Calculated properties

| formula | symmetry | method | remark | result |
|---|---|---|---|---|
| C6H8N10 | P21/c | r2SCAN+D4 | - | total magnetic moment 0.00 μB/formula unit |
| Ba3Au2O4Br2 | I4/mmm | rev-vdW-DF2 | - | net magnetic moment 0.00 μB/formula unit |
| Y2MoO6 | P2/c | r2SCAN+U | - | magnetic moment 0.00 μB/formula unit |
| LaPt3Zn2 | P6/mmm | r²SCAN | - | magnetic moment 0.00 μB/formula unit |
| kalininite (ZnCr2S4) | - | BLYP | in its own antiferromagnetic order | total spin moment per formula unit 0.00 μB |
| NbWTe4 | Cm | r2SCAN+rVV10 | - | net magnetic moment 0.00 μB/formula unit |
| Magnéli phase V4O7 | - | r²SCAN | - | net moment 6.00 μB/formula unit |
| Fe2Nb2O7 | C2/m | r²SCAN | other calculations of this phase find no net moment | total magnetic moment 8.00 μB per formula unit |
| BiSc3S6 | Ia-3 | HSE | - | total magnetic moment 0.00 μB per formula unit |
| ZrGeAs | P4/nmm | GGA-PBE | - | net magnetic moment 0.00 μB/formula unit |
| LaFe2Ni3 | P6/mmm | r²SCAN | - | total magnetic moment 7.11 μB per formula unit |
| TiTa15Pt16Ga16 | I-43m | GGA-PBEsol | - | total spin moment 0.00 μB/formula unit |